Simulation summary

When Nb3Co3Ge2Si (P-62m) is calculated with DFT (r2SCAN), the electronic density of states near the Fermi level (within about 0.2 eV) is 0.636 states/eV per atom, the spin polarization near the Fermi level is 14.09 % and the highest spin moment of any atom is 0.735 μB.
When Sr3TaP3O (Pnma) (at 300 K) is calculated with r2SCAN+rVV10, the lattice contribution to the thermal conductivity parallel to a is 4.8 W/m·K, the κ_lat (b axis) is 4.6 W/m·K and the c-axis phonon thermal conductivity k_ph is 3.2 W/m·K.
We ran AK13 on Li2In2Se3Te (C2) and found that its calculated E_gap is 2.68 eV.
When LaErLi2Si2 (P-3m1) is calculated with PET-OMat-S (machine-learned potential), the V/N is 21.0 Å³ per atom.